Simulation summary

Task: estimate the r²SCAN+rVV10 result for PbUSn2S6 (R3).
Answer: closest U–S contact distance 2.55 Å, closest Sn–S contact distance 2.76 Å and closest Pb–S contact distance 2.87 Å

Q: What does r²SCAN+U give for rhombohedral cesium hexabromouranate(V) (R3̄m)?
A: The closest U–Br contact distance is 2.69 Å and the closest Cs–Br contact distance is 4.23 Å.

Task: estimate the r²SCAN+rVV10 result for cubic CuYCs₂Br₆ (Fm3̄m).
Answer: closest Cu–Br contact distance 2.66 Å, closest Y–Br contact distance 2.78 Å and closest Cs–Br contact distance 3.84 Å

Q: What does DFT (r2SCAN) give for monoclinic Ag₃Mg₂ (C2/m)?
A: The closest Mg–Ag contact distance is 2.83 Å.